Simulation summary

LiCuCl4 (P21/c) by strained cells' stresses (r²SCAN+U+rVV10) => longitudinal elastic modulus (AMSET input) 36 GPa